crystal & symmetry & functional & remark & result & experiment \\
\hline
NiSnTe3 & P21/m & r2SCAN+rVV10 & - & theoretical density 6.95 g cm⁻³; E$_{compound}$ − E$_{competing}$ phases 41 meV/atom; cohesive energy of the solid 3.40 eV atom⁻¹; N(E$_{F}$) 0.36 per eV per atom & - \\
Ga5Sn4 & I4/mmm & DFT (r2SCAN) & - & theoretical density 6.80 g cm⁻³ & - \\
cubic ThRhCd$_{2}$ & Fm$\bar{3}$m & DFT (r2SCAN) & - & theoretical density 10.67 g cm⁻³; E$_{compound}$ − E$_{competing}$ phases 475 meV/atom; cohesive energy of the solid 3.45 eV atom⁻¹; N(E$_{F}$) 0.89 per eV per atom & - \\
tetragonal HgAl & P4/nmm & DFT (r2SCAN) & - & theoretical density 9.59 g cm⁻³; E$_{compound}$ − E$_{competing}$ phases 182 meV/atom; cohesive energy of the solid 1.85 eV atom⁻¹; N(E$_{F}$) 0.37 per eV per atom & - \\
orthorhombic MgAg$_{2}$Ga$_{3}$ & Cmmm & DFT (r2SCAN) & elastically unstable & theoretical density 7.02 g cm⁻³ & - \\
rhombohedral Al$_{5}$Bi$_{2}$AsSb$_{2}$ & R3m & DFT (r2SCAN) & - & theoretical density 4.966 g cm⁻³; average nearest-neighbor distance 2.629 angstrom; cell parameter a 4.350 angstrom; cell length c 53.33 angstrom; average of the 4 shortest interatomic distances from the Bi site 2.711 angstrom & - \\
BaFeO2 & P3121 & r2SCAN+U & - & theoretical density 5.48 g cm⁻³; E$_{compound}$ − E$_{competing}$ phases 48 meV/atom & - \\
monoclinic InGe$_{3}$N$_{3}$ & Pm & DFT (r2SCAN) & - & theoretical density 5.70 g cm⁻³; E$_{compound}$ − E$_{competing}$ phases 69 meV/atom; cohesive energy of the solid 4.11 eV atom⁻¹; N(E$_{F}$) 0.11 per eV per atom & - \\
cubic Ca$_{6}$Sn$_{2}$O & Fm$\bar{3}$m & r2SCAN+rVV10 & - & theoretical density 3.50 g cm⁻³; E$_{compound}$ − E$_{competing}$ phases 27 meV/atom; cohesive energy of the solid 3.82 eV atom⁻¹ & - \\
triplite lithium iron fluorosulfate & - & r2SCAN+U & - & theoretical density 3.35 g cm⁻³; E$_{compound}$ − E$_{competing}$ phases 13 meV/atom & LiFe(SO4)F (triclinic, P-1): density 3.23 g/cm³ \\
tetragonal Tl$_{4}$SiO$_{4}$ (thallium orthosilicate) & I4$_{1}$/a & DFT (r2SCAN) & - & theoretical density 7.32 g cm⁻³; E$_{compound}$ − E$_{competing}$ phases 19 meV/atom; cohesive energy of the solid 4.21 eV atom⁻¹ & - \\
SnSi5 & R32 & DFT (r2SCAN) & - & theoretical density 3.247 g cm⁻³; average nearest-neighbor distance 2.395 angstrom; cell parameter a 6.851 angstrom; cell length c 19.56 angstrom; average of the 4 shortest interatomic distances from the Sn site 2.602 angstrom & - \\
orthorhombic GdAuO$_{3}$ & Pbcm & DFT (r2SCAN) & - & theoretical density 9.70 g cm⁻³; E$_{compound}$ − E$_{competing}$ phases -40 meV/atom; cohesive energy of the solid 5.23 eV atom⁻¹ & - \\
monoclinic ZrTa$_{5}$C$_{2}$ & C2 & DFT (r2SCAN) & - & theoretical density 13.49 g cm⁻³; E$_{compound}$ − E$_{competing}$ phases 153 meV/atom; cohesive energy of the solid 7.97 eV atom⁻¹; N(E$_{F}$) 0.45 per eV per atom & - \\
CuNi3O4 & I4/mmm & r2SCAN+U & - & theoretical density 6.87 g cm⁻³; E$_{compound}$ − E$_{competing}$ phases 66 meV/atom; N(E$_{F}$) 0.30 per eV per atom & - \\
hexagonal CuSb & P6$_{3}$/mmc & DFT (r2SCAN) & - & theoretical density 7.97 g cm⁻³; E$_{compound}$ − E$_{competing}$ phases 38 meV/atom; N(E$_{F}$) 0.44 per eV per atom & - \\